Computed values

Q: What does r²SCAN+rVV10 give for I-42d CuGaSe2(101) on I-42d ZnSnP2(101), fit 2 (remark: this method missed its lab check)?
A: The valence offset (film less substrate) is 0.03 eV and the conduction offset (film less substrate) is -0.69 eV.

Q: What does r²SCAN+rVV10 with HSE06 band edges give for cubic CdF₂(110) on top of α-CdP₂(110), lattice match 2?
A: The valence offset (film less substrate) is -4.16 eV and the conduction offset (film less substrate) is -1.06 eV.